compound & symmetry & functional & logarithmically averaged phonon energy ħω_log including SOC [meV] & λ$_{L}$ (clean limit, with SOC) [nm] & superconducting coherence length in the clean limit, including spin-orbit coupling [nm] & Fermi-surface variation of the superconducting energy gap Δ, spin-orbit interaction included [%] & λ × mean-squared phonon energy with spin-orbit interaction [meV²] \\
\hline
BaPtSb & P-6m2 & PBEsol & 7.0 & 65 & 99 & 40 & 67 \\